| Compound | Symmetry | Theory | Mean distance between the gallium site and the 6 closest atoms [Å] |
|---|---|---|---|
| Ga₄Se₃S₂ | C2/m, #12 | r2SCAN meta-GGA | 2.626 |